Computed values

At the PET-OMat-S (machine-learned potential) level, LaMnCoP2 (I-4m2) shows a lowest optical phonon at the zone centre (negative if imaginary) of 111.8 cm⁻¹.
According to r²SCAN+U, CuTi3Sn2(PO4)6 (P1) has a field gradient Vzz (Cu) of 27.7 ×10²¹ V/m², a field gradient's asymmetry (Cu) of 0.19, a quadrupole coupling size (Cu) of 148 MHz and a highest NQR line (Cu) of 74.2 MHz.
At the r2SCAN meta-GGA level, Sc4CoRu2In (R-3m) shows a log moment slope with log volume of 2.06 and a hydrostatic bulk modulus of 115 GPa.
At the r2SCAN meta-GGA level, Sr2Au2Ga (C2/c) shows a mean Bader charge (Sr) of 1.35 e, a mean Bader charge (Au) of -1.19 e and a mean Bader charge (Ga) of -0.32 e.
According to r²SCAN+D3(BJ), Au2GeSe3 (Cmc2_1) (+1.5% (100) biaxial strain, out-of-plane dimension fixed) has a calculated smallest direct gap of 1.403 eV.
At the r2SCAN meta-GGA level, LiBa3NbO6 (R-3c) shows a field gradient Vzz (Li) of -0.104 ×10²¹ V/m², a field gradient's asymmetry (Li) of 0.00, a quadrupole coupling size (Li) of 0.100 MHz, a highest NQR line (Li) of 0.050 MHz, a field gradient Vzz (Ba) of 11.0 ×10²¹ V/m² and a field gradient's asymmetry (Ba) of 0.89.
At the r2SCAN meta-GGA level, Ti4Ga2CN (P-3m1) shows a shear modulus of 117 GPa, a Young's modulus of 282 GPa, a Poisson ratio of 0.20, a density of 5.59 g/cm³, a hydrostatic bulk modulus of 159 GPa and a universal anisotropy index of 0.07.
At the HSE06 hybrid DFT level, CuInTe2 (I-42d) shows a calculated least direct gap of 1.04 eV. As measured, it has a band gap of 0.95 eV (chalcopyrite, 298 K).
At the r2SCAN meta-GGA level, LaPt2Sn2 (P2_1/m) shows a reflectance (450 nm) of 38 %, a reflectance (550 nm) of 50 %, a reflectance (633 nm) of 54 % and a reflectance (650 nm) of 54 %.
According to r2SCAN meta-GGA, AgBS2 (I-42d) has a bulk over shear modulus of 3.72, a longitudinal sound speed of 5.34 km/s, a transverse sound speed of 2.38 km/s, a mean sound speed of 2.68 km/s, a Debye temperature of 316 K and a minimum lattice thermal conductivity of 0.88 W/(m K).
According to r2SCAN meta-GGA, LiGaTe2 (P41212) has a density of 4.39 g/cm³, an energy above competing phases of 48 meV/atom and a cohesive energy of 2.94 eV/atom.
According to r²SCAN+rVV10, the Ir(110)/NbAs2(001) interface has a shortest distance across of 2.31 Å and a contact potential of 0.96 eV.
At the PBEsol + SOC level, Y3Ir2AuIn3 (P-62m) shows a plasma energy of 3.4 eV, a root mean square Fermi speed of 0.35 ×10⁶ m/s, a coupling weighted logarithmic mean phonon energy of 11 meV, a coupling weighted root mean square phonon energy of 13 meV, a lambda times mean square phonon energy of 92 meV² and a phonon energy below which half of lambda lies of 12 meV.
According to r²SCAN+rVV10, ordered Mg0.2Cd0.8S (R3m) has a mean phonon frequency (Mg) of 252 cm-1, a mean phonon frequency (Cd) of 100 cm-1 and a mean phonon frequency (S) of 249 cm-1.
At the r²SCAN+rVV10 level, Ba6SbI3Br2 (C2/m) shows an electrons per atom (filled shells, Ba 5p) of 6.0, a band centre from the Fermi level (filled shells, Ba 5p) of -15.13 eV, an electrons per atom (filled shells, Sb 5s) of 1.8, a band centre from the Fermi level (filled shells, Sb 5s) of -9.10 eV, an electrons per atom (filled shells, Sb 5p) of 4.9 and a band centre from the Fermi level (filled shells, Sb 5p) of -2.35 eV.
According to HISS+SOC, a (100)-oriented film of BaCaZn (slab thickness of about 14 Å, indexed in the ordered cell, Ca atoms nearest the surface replaced with Sr) has a calculated band gap of 0.0 eV.